Computed values

LiInO2 in I41/amd by r2SCAN+rVV10 → net magnetic moment 0.00 μB per formula unit
BeSi4C4 in R3m, No. 160 by r2SCAN → net magnetic moment per f.u. 0.00 μB
SrCaMnSeO6 in I-4, No. 82 by r2SCAN (remark: not the ground state) → total magnetic moment 3.0 μB/formula unit
LiAgMgS2 in Pbcn, No. 60 by PBE → total magnetic moment 0.00 μB/formula unit
Al2HfS5 in R3m, No. 160 by r2SCAN+rVV10 → magnetic moment 0.00 μB per formula unit
Li3Pd2H7 in I4/mmm, No. 139 by r2SCAN → net magnetic moment per f.u. 0.00 μB
ZrNbCu in P4/nmm, No. 129 by r2SCAN → magnetic moment 0.00 μB per formula unit
La8Sc3Al4HfO24 in P4/m, No. 83 by r2SCAN → total magnetic moment 0.00 μB/formula unit
Ba2Ti2Co2As4O in I4/mmm by PBE (remark: another spin order may be lower) → magnetic moment per formula unit 1.17 μB
LiZnTiF7 in R3 by r2SCAN → magnetic moment 0.00 μB per formula unit
KZrTiF7 in Cmcm, No. 63 by r2SCAN → magnetic moment 0.00 μB/formula unit
Nb3WSe8 in Cm, No. 8 by r2SCAN+D4 (remark: the magnetic order is undecided) → total spin moment 1.00 μB per formula unit